Simulation summary

Task: estimate the r2SCAN result for tetragonal Co3 Ni2 Pt2 Ru3 in P4mm (remark: doubtful: it includes the strain energy of another functional's geometry).
Answer: E<sub>form</sub> 0.12 eV per atom

Task: estimate the r2SCAN result for orthorhombic Rh1 Ru5 Sc6 in Immm.
Answer: real dielectric function ε<sub>1</sub>(633 nm) 4.3 and optical dielectric constant (imaginary part, 633 nm) 8.6

Q: What does r2SCAN give for Y3Pd7Si4 in C2/m?
A: The electronic DOS at the Fermi energy is 0.42 per eV per atom.

Q: What does r2SCAN give for monoclinic Ge4 Hf3 Nb2 Ta2 Zr1 in C2?
A: The density is 11.06 g/cm^3, the average nearest-neighbor distance is 2.758 Å, the a-axis lattice constant is 5.451 Å, the unit-cell edge length b is 14.81 Å, the c lattice constant is 5.451 Å and the conventional-cell β is 90.94 degrees.